{"compound": "monoclinic Tl₂Cu(SO₄)₂·6H₂O", "space_group": "No. 14", "method": "r2SCAN+U", "site moments (Cu) [μB]": 0.78}
{"compound": "rhombohedral Ce₆PaS₁₂", "space_group": "No. 148", "method": "r2SCAN+rVV10", "site moments (Ce) [μB]": 0.84}
{"compound": "KZnCrCl6", "space_group": "P-31c", "method": "r2SCAN+U+rVV10", "site moments (Cr) [μB]": 2.74}
{"compound": "Zr2TiInC", "space_group": "P4/mmm", "method": "r2SCAN meta-GGA", "site moments (Zr) [μB]": 0.05, "site moments (Ti) [μB]": 0.46, "site moments (In) [μB]": -0.03, "site moments (C) [μB]": -0.03}